Ru₂HfAl in No. 225 | r2SCAN | wavelength (dip in reflectance) 440 nm | reflectance (dip in reflectance) 32 %
Zr₂CuAu in No. 99 | r2SCAN | wavelength (dip in reflectance) 700 nm | reflectance (dip in reflectance) 50 %